At the PBEsol level, Al3NiPtIr (P4mm) shows a phonon-limited resistivity at 300 K of 14.0 μΩ cm.
According to PBEsol, L10 CuNi has a theoretical band gap of 0.00 eV.